DFT results

Within HISS, C$_4$H$_{12}$Br$_2$CuN$_{20}$ (P4nc, #104) (cell parameters taken from C$_4$H$_{12}$Cl$_2$CuN$_{20}$) is found to have a calculated band gap E$_g$ of 4.1 eV. Within hybrid DFT (HSE06), C$_{10}$H$_{12}$IN$_3$O$_6$S (P2$_1$/m, #11) is found to have a calculated band gap E$_g$ of 3.0 eV. Within hybrid DFT (HSE06), PbZn$_3$Te$_4$ (R3m, #160) is found to have a calculated band gap E$_g$ of 1.3 eV. Within evGW0, Ag2InGaS4 (I-4) is found to have a calculated band gap E$_g$ of 2.0 eV. Within hybrid DFT (HSE06), Rb$_2$TiCl$_2$F$_4$ (C2/m, #12) is found to have a calculated band gap E$_g$ of 4.9 eV. Within DFT (r2SCAN), BaZn$_2$SnSi (I4mm, #107) is found to have a calculated band gap E$_g$ of 0.0 eV. KGdFeO$_3$ (Cmcm, #63) was studied in hybrid DFT (HSE06), where its calculated band gap E$_g$ equals 2.4 eV. Within hybrid DFT (HSE06), PtGeSb (P2$_1$/c, #14) is found to have a calculated band gap E$_g$ of 0.0 eV. Within hybrid DFT (HSE06), Fe2Sb3 (R-3c) (-1.5% biaxial strain in the (0001) plane) is found to have a calculated band gap E$_g$ of 0.0 eV. Within hybrid DFT (HSE06), Cs2LiLuCl6 (Fm-3m) is found to have a calculated band gap E$_g$ of 6.7 eV. C4H12Si (Pnma) was studied in HSE06+D3(BJ), where its calculated band gap E$_g$ equals 7.2 eV. Ti$_3$MoAl$_2$ (P4/mmm, #123) was studied in hybrid DFT (HSE06), where its calculated band gap E$_g$ equals 0.0 eV.